{"formula": "Au6SnSb", "sg": "No. 139", "xc": "r2SCAN", "energy above hull [meV/atom]": 75, "cohesive energy [eV/atom]": 3.26, "states at Fermi level [per eV per atom]": 0.19, "unenhanced Sommerfeld coefficient [mJ/(mol K²)]": 3.60, "density [g/cm³]": 15.13, "formation energy with spin-orbit coupling [eV/atom]": 0.037}